First-principles data

r²SCAN run on La2GeO7C (P-1) finished: wavenumber shift per unit pressure of the highest-lying mode = 6.9 cm-1/GPa, −d ln ω_max/d ln V = 0.46, bulk modulus = 96 GPa
r²SCAN run on MgAg2In (Fm-3m) finished: wavenumber shift per unit pressure of the highest-lying mode = 5.4 cm-1/GPa, −d ln ω_max/d ln V = 2.11, minimum mode Grüneisen parameter for frequencies at or above 50 cm-1 = 2.11, bulk modulus = 79 GPa
r²SCAN+rVV10 run on K5Te3 (I4/m) finished: wavenumber shift per unit pressure of the highest-lying mode = 11.2 cm-1/GPa, −d ln ω_max/d ln V = 1.12, minimum mode Grüneisen parameter for frequencies at or above 50 cm-1 = 0.0, bulk modulus = 18 GPa
r²SCAN+U run on RbVF4·2H2O (C2/c) finished: wavenumber shift per unit pressure of the highest-lying mode = -11.9 cm-1/GPa, −d ln ω_max/d ln V = -0.08, minimum mode Grüneisen parameter for frequencies at or above 50 cm-1 = -0.23, bulk modulus = 23 GPa
r²SCAN run on L21 AlTiZr2 finished: wavenumber shift per unit pressure of the highest-lying mode = 4.0 cm-1/GPa, −d ln ω_max/d ln V = 1.49, minimum mode Grüneisen parameter for frequencies at or above 50 cm-1 = 1.07, bulk modulus = 103 GPa
r²SCAN run on Al13Cr4Si4 (F-43m) finished: wavenumber shift per unit pressure of the highest-lying mode = 6.5 cm-1/GPa, −d ln ω_max/d ln V = 1.54, minimum mode Grüneisen parameter for frequencies at or above 50 cm-1 = 0.8, bulk modulus = 121 GPa
r²SCAN run on half-Heusler RuZrTe finished: wavenumber shift per unit pressure of the highest-lying mode = 3.0 cm-1/GPa, −d ln ω_max/d ln V = 2.12, minimum mode Grüneisen parameter for frequencies at or above 50 cm-1 = 1.94, bulk modulus = 151 GPa
r²SCAN+rVV10 run on Mg3Se2S (Cc) finished: wavenumber shift per unit pressure of the highest-lying mode = 10.3 cm-1/GPa, −d ln ω_max/d ln V = 1.65, minimum mode Grüneisen parameter for frequencies at or above 50 cm-1 = -1.8, bulk modulus = 54 GPa